DFT results

According to MACE-MPA-0 (machine-learned potential), tetragonal GaN<sub>4</sub>PZn<sub>2</sub> [I-4] (remark: without LO-TO splitting) has a highest Γ-point phonon frequency of 830 1/cm.
According to r2SCAN+rVV10, a Pmmn RuB<sub>2</sub>(110)/I-4 ZnGa<sub>2</sub>S<sub>4</sub>(100) stack (remark: this method failed a lab check: work of separation) has a W<sub>sep</sub> of 1.16 J/m2.